According to rVV10, beta-KBH4 has a unit-cell volume of 139.3 Å³ and a number of formula units Z of 2.

According to DFT (r2SCAN), ScRh2In (space group Fm-3m) has a conventional cell volume (Z = 4) of 261.1 Å³.

According to DFT-PBEsol, Rb4Na2BiAs (space group C2/m) has a cell volume V of 1240 Å³ and a number of atoms in the cell of 32.

According to r²SCAN+D3(BJ), C2HgN2Se2 (space group P21/c) has a volume of the conventional unit cell of 297.4 Å³ and a number of atoms in the cell of 14.

According to DFT-PBEsol, Sr2WAgO6 (space group C2/m) has a cell volume (Z = 2) of 272.9 Å³.

According to r²SCANh, TeO2F2 (space group P21/c) has a unit cell volume (Z = 2) of 129.7 Å³ and a volume per atom of 12.97 Å³.

At the r²SCAN-L level, Ta2TiN3 (space group P-62c) shows a volume of the conventional unit cell (Z = 2) of 133.5 Å³.

According to DFT-PBEsol, AlB2-type ScB2 (space group P6/mmm) has a volume of the conventional unit cell of 29.49 Å³, a number of atoms in the cell of 3 and a volume per atom of 9.829 Å³.